Q: What does r2SCAN+rVV10 with HSE06 band edges give for the hexagonal V2AlC(0001)/tetragonal CsAuCl3(112) interface (remark: this method failed a lab check: a barrier's change between two metals on one substrate)?
A: The electron Schottky barrier is -0.01 eV and the hole Schottky barrier is 0.85 eV.